DFT results

When the W–H complex (W_In–H_i) in InGaZnO4 (#10) (ordered alloy structure) is calculated with PBE0 (remark: at or just beyond a band edge in HSE06), the (+/2+) charge transition level above the VBM is 3.50 eV and the (+/2+) charge transition level below the CBM is 0.19 eV.

When GaAl4As5 (I-4m2) (on the lattice of GaAl4P5) is calculated with r2SCAN0, the calculated E_gap is 2.71 eV.

When CuAuIn2Te4 (I-42m) (at 300 K) is calculated with r2SCAN+rVV10, the phononic part of the thermal conductivity for heat flow along the crystallographic a axis is 0.92 W/m-K, the lattice contribution to the b-axis thermal conductivity is 0.92 W/m-K and the lattice part of the thermal conductivity along c is 0.75 W/m-K.

When a Co-on-Cd substitution in Cd5OS4 (#119) (crystallographic site 4e, x/a = 0, y/b = 0, z/c = 0.22) is calculated with r2SCAN with HSE06 band edges (remark: further charges may be stable), the no. of unpaired electrons for defect charge +1 is 4 and the no. of unpaired electrons for defect charge 0 is 3.

When the (110) NaCa4B3N6 surface (#229) is calculated with r2SCAN (remark: may be polar), the surface energy γ is 1.49 J/m2.

We ran r2SCAN with spin–orbit coupling on holes in B2 HfRu (#221) (remark: The undoped crystal's own electrons and holes change the coefficient by 10 μV/K or more up to 10²¹ per cm³ at 300 K, up to 10²¹ at 600 K and up to 10²¹ at 900 K, and the second set's often at heavier doping and lower temperature too. Those values hang on the overlap, and on giving electrons and holes the same relaxation time) and found that its thermopower at 300 K for a doping level of 1e+18 cm⁻³ is 5 uV/K, its thermopower at 300 K for a doping level of 1e+19 cm⁻³ is 5 uV/K, its thermopower at 300 K for a doping level of 1e+20 cm⁻³ is 5 uV/K and its thermopower at 300 K for a doping level of 1e+21 cm⁻³ is 5 uV/K.

We ran PBEsol on CsMg3ZnPAs2 (#25) (-1% (010) biaxial strain) and found that its directionally averaged hole effective mass (harmonic mean) is 0.375 mₑ, its median photon energy hν for optical transitions is 3.817 eV, its E_strain is 1.275 meV per atom and its average in-plane stress (σxx + σyy)/2 (tensile > 0) is -0.794 GPa.

When Y2Se3 (#164) (+2.25% shear deformation between [1-100] and [0001]) is calculated with QSGW, the calculated E_gap is 2.18 eV.

We ran r2SCAN+U on the (130) surface of Ni3V2O8 (Cmce) and found that its surface energy γ is 1.14 J/m2.

When Mg5Zn2 (#72) is calculated with r2SCAN, the ρ_calc is 3.04 g/cm^3, the energy above the lowest-energy combination of other phases is 19 meV per atom, the E_coh per atom is 1.69 eV atom⁻¹ and the D(EF) is 0.33 per eV per atom.

When Ag12Cd12Ga11CmTe36 (#8) is calculated with HSE06, the calculated E_gap is 0.84 eV.

When GdPtP (#187) is calculated with r2SCAN, the resistivity–mean free path product along the worst axis is 25.0 ×10⁻¹⁶ Ω m² and the transport spin polarization Pt is 31 %.

We ran r2SCAN shifted to the HSE06 gap on Sr3LuIrO6 (#167) and found that its energy at which direct absorption first reaches 1 per micrometre is 3.90 eV, its calculated onset–gap separation (E_onset − E_gap) is 0.14 eV, its energy at which direct absorption first reaches 10 per micrometre is 4.22 eV, its α_direct at λ = 589 nm is 0.00 per μm and its maximum theoretical PV efficiency for a 0.5-micrometer-thick absorber (direct absorption only) is 0.1 %.

We ran r2SCAN+rVV10 shifted to the HSE06 gap on IrTe6Br3 (#167) and found that its no(589 nm) is 4.35 and its index of refraction for c-polarized light (589 nm) is 4.66.

We ran HSE06 on Ca2NiPtP2 (#26) and found that its calculated smallest valence-to-conduction band separation at the same k-point is 0.48 eV, its calculated fundamental gap including spin–orbit effects is 0.23 eV and its calculated SOC-corrected minimum direct gap is 0.40 eV.

When an isolated Cu solute atom in PaBC (#63) is calculated with r2SCAN, the copper heat of solution is 1.32 eV, the enthalpy of dissolution per Cu atom at saturation is 1.32 eV, the ΔV_rel(Cu) is 8.2 Å³ and the heat of solution at saturation minus that from the element is 0.00 eV.

When LaCo4Ga (#187) is calculated with r2SCAN, the imaginary part of the interband dielectric function at 3 eV is 12 and the imaginary part of the interband dielectric function at 5 eV is 7.5.

When Ta2Te9 (#2) is calculated with Boltzmann equation in r2SCAN+rVV10, the fractional contribution of intermode tunnelling to κph at T = 300 K from the phonon Boltzmann equation in r2SCAN is 7.76 %, the lattice thermal conductivity anisotropy ratio κ_max/κ_min at 300 K (BTE, r2SCAN) is 5.37, the smallest principal value of the lattice thermal conductivity tensor at 300 K from the Boltzmann transport equation with r²SCAN is 0.35 W/m-K, the average relative linewidth ⟨Γ/ω⟩ at 300 K from the r2SCAN phonon Boltzmann equation is 2.02 % and the direction-averaged lattice contribution to the thermal conductivity at 300 K from Boltzmann transport theory at the r2SCAN level is 0.92 W/m-K.

When In2TeSe2 (#12) is calculated with r2SCAN+rVV10, the In 5s orbital occupancy per atom is 1.1, the indium 5s band centre (filled states only, valence band top at zero) is -6.03 eV, the In 5p orbital occupancy per atom is 1.6, the Te 5s orbital occupancy per atom is 1.7, the tellurium 5s band centre (filled states only, valence band top at zero) is -10.76 eV and the Te 5p orbital occupancy per atom is 4.3.

When ZnS(0001)A (P6_3mc) [4H polytype] on a SnSb2Te4(0001) (R-3m) substrate is calculated with r2SCAN+rVV10 with HSE06 band edges, the valence-band offset (ZnS minus SnSb2Te4) is -1.97 eV and the conduction-band offset (ZnS minus SnSb2Te4) is 1.26 eV.

We ran HSE06 on a S-on-F substitution in β-YF3 (on the 4c site with fractional coordinates (0.48, 0.25, 0.91)) (remark: further charges may be stable) and found that its luminescence band width at 300 K for capture of a hole by the defect with charge -1 is 0.71 eV.

We ran r2SCAN+rVV10 with HSE06 band edges on the H interstitial in AgGaTe2 (#122) (at the defect's most favorable μ limit) and found that its formation energy with the Fermi level at midgap is 1.90 eV.

We ran r2SCAN on the (100) Sr5LaV2O7N3 surface (#4) and found that its H2 adsorption energy ΔE_ads in the molecular state from r2SCAN is -0.13 eV.

When LaAcPd2P2 (#164) is calculated with HSE06, the calculated fundamental gap including spin–orbit effects is 0.00 eV.

We ran r2SCAN+rVV10 on HfS3 (#11) and found that its mean Bader basin volume V_Bader of Hf is 11.8 Å³ and its mean Bader basin volume V_Bader of S is 23.3 Å³.

We ran optB86b-vdW on Pd2CoAu (P4/mmm) and found that its magnetic moment per atom is 0.63 μB/atom.

When a Zr-on-Ba antisite in Ba2Zr7O16 (#148) is calculated with DD-RSH-CAM (remark: further charges may be stable), the (+/2+) charge transition level above the VBM is 5.34 eV and the (+/2+) charge transition level below the CBM is 1.15 eV.

When Ac3NpO6Cl3 (P63/m) is calculated with r2SCAN, the energy above hull (E_hull) is 0.0 meV per atom, the E_coh per atom is 6.17 eV atom⁻¹, the ρ_calc is 7.81 g/cm^3 and the formation enthalpy with spin-orbit coupling is -3.426 eV atom⁻¹.

When the (0001) BaAl(BO3)F2 surface (#190) is calculated with r2SCAN, the surface energy γ is 0.66 J/m2.

When YRh3C (#221) is calculated with HSE06 with spin–orbit coupling, the Seebeck coefficient α at 300 K without doping is -10 uV/K, the Seebeck coefficient α at 600 K without doping is -15 uV/K and the Seebeck coefficient α at 900 K without doping is -13 uV/K.

We ran r2SCAN with spin–orbit coupling on n-type carriers in Ca2AgScTe4 (#10) (remark: The undoped crystal's own electrons and holes change the coefficient by 10 μV/K or more up to 10¹⁹ per cm³ at 600 K and up to 10²⁰ at 900 K, and the second set's often at heavier doping and lower temperature too. Those values hang on the gap, and on giving electrons and holes the same relaxation time. r2SCAN usually makes a gap too narrow. HSE06 gives these bands a gap of 0.77 eV) and found that its thermopower at 900 K for a doping level of 1e+18 cm⁻³ is -47 uV/K, its thermopower at 900 K for a doping level of 1e+19 cm⁻³ is -131 uV/K, its thermopower at 900 K for a doping level of 1e+20 cm⁻³ is -214 uV/K and its thermopower at 900 K for a doping level of 1e+21 cm⁻³ is -73 uV/K.

We ran r2SCAN+rVV10 on Pb5H2Cl12 (#2) and found that its shortest H–Cl bond length is 1.33 Å and its shortest Pb–Cl bond length is 2.79 Å.